| formula | symmetry | functional | cell volume per atom [Å^3/atom] |
|---|---|---|---|
| BaAl2 | Fd-3m | r2SCAN | 25.6 |